Simulation summary

Calculations on BN [P-6m2] (started as P-6m2) with LDA (remark: doubtful: it includes the strain energy of another functional's geometry) yield a ΔE relative to the ZB phase of 61.39 meV per atom.
Calculations on hexagonal zinc sulfide with Stillinger-Weber (force field) yield a ΔE relative to the ZB phase of 0.00 meV per atom.
Calculations on 2H-silicon carbide with GFN1-xTB (tight binding) yield a ΔE relative to the ZB phase of 40.90 meV per atom.
With PW91, we obtain for wurtzite ZnSe [P63mc] a ΔE relative to the ZB phase of 4.88 meV per atom.